DFT-r2SCAN predicts that ordered Si0.5Ge0.125Sn0.375 (space group R3m, #160) has a ΔH_f of 0.18 eV/atom. r2SCAN+rVV10 gives C12H18O5 (space group P-1, #2) a hole mass 11° off [110] of 5.4 mₑ and a hole mass 8° off [1−10] of 27 mₑ. r2SCAN + spin-orbit coupling gives RbKCuAs (space group P21/m) a valence-band spin splitting of 0.00 meV, a linear-in-k valence-band spin-splitting parameter of 0.00 eV Å, a conduction-band spin splitting of 0.00 meV and a conduction-band spin-splitting coefficient α of 0.00 eV Å. r2SCAN+U gives the (31-1) surface of CoF3 (space group C2/c) (ending in 2 F over F, from the bulk band edges) a VBM depth below vacuum of 10.52 eV. r2SCAN+U predicts that Cu2Mg3(AsO4)3 (space group C2/c, #15) has a mean net atomic charge of Cu from Bader analysis of 0.93 e, a mean net atomic charge of Mg from Bader analysis of 1.78 e, a mean net atomic charge of As from Bader analysis of 2.86 e and a mean net atomic charge of O from Bader analysis of -1.32 e. r2SCAN+U predicts that a neutral P vacancy in farringtonite-type Co3(PO4)2 (space group P21/c) (P-rich) has an unrelaxed E_form of 16.01 eV and a change in net magnetic moment of 1 μB. r2SCAN+rVV10 with HSE06 band edges gives a Ga-site vacancy in AgCd2GaSe4 (space group I-42m, #121) (in the growth that favours it most) (remark: further charges may be stable) a defect formation energy E^f for a mid-gap Fermi level of 2.23 eV. DFT-r2SCAN predicts that Y2RhPt3In2 (space group P3m1, #156) has a density of states at the Fermi energy of 0.41 per eV per atom. PBEsol+DMFT at 600 K with a fixed double counting, paramagnetic gives Ba3Fe4Zn2As4P2 (space group I4mm, #107) a paramagnetic DMFT band gap of 0.0 eV, a m*/m_band (DMFT) of 2.40, a γ_DMFT per f.u. of 46.9 mJ/(mol K²), a largest DMFT instantaneous local moment m_inst along the spin quantisation axis of 2.26 μB and a largest long-time local moment (z component, paramagnetic DMFT) of 1.50 μB. r2SCAN+rVV10 gives Y3InO (space group P1, #1) a logarithmic derivative of the magnetic moment with respect to volume of 1.41 and a bulk modulus under hydrostatic loading of 55.5 GPa. r2SCAN+U+rVV10 predicts that KBa2CrCl8 (space group P-1) has an E_hull of 62 meV per atom and a mass per unit volume of 3.27 g/cm^3. DFT-r2SCAN predicts that ThPaSi2O8 (space group I-4m2, #119) has an E_hull of 8 meV per atom, an E_coh of 7.22 eV/atom, a mass per unit volume of 6.75 g/cm^3 and a DFT+SOC formation energy of -3.519 eV/atom. Eliashberg theory (on r2SCAN's linear response, with PBEsol's spin-orbit correction) gives W2C (space group Pbcn) a Sommerfeld coefficient γ (r2SCAN, SOC-corrected where applicable) of 6.30 mJ/(mol K²), an anisotropic Eliashberg T_c (r2SCAN, with any spin-orbit correction) of 8.1 K, a λ_e-ph of 0.82, a superconducting critical temperature T_c from the isotropic Eliashberg equations of 7.9 K, a superconducting gap variation across the Fermi surface (r2SCAN, SOC-corrected where applicable) of 22 % and a r2SCAN London penetration depth λ_L in the clean limit, including any SOC correction of 61 nm. Measurements on W2C (L'3, P63/mmc) find a superconducting temperature of 2.74 K. DFT-HSE06 predicts that Ag2TcO2F4 (space group C2/m, #12) has a largest absolute integrated magnetization in any Tc atomic sphere of 0.59 μB. r2SCAN+rVV10 predicts that AgGaTeS (space group I2_12_12_1, #24) has a pressure coefficient of the highest-frequency mode of 8.6 cm-1/GPa, a −∂ln ν/∂ln V for the topmost phonon mode of 1.39, a minimum of −∂ln ω_i/∂ln V over modes with ω_i ≥ 50 cm-1 of -0.4 and a bulk modulus (K) of 53 GPa. DFT-HSE06 gives RbCu2UBr8 (space group P-1, #2) a largest absolute integrated magnetization in any U atomic sphere of 1.94 μB, a largest absolute integrated magnetization in any Cu atomic sphere of 0.26 μB and a largest absolute integrated magnetization in any Br atomic sphere of 0.11 μB.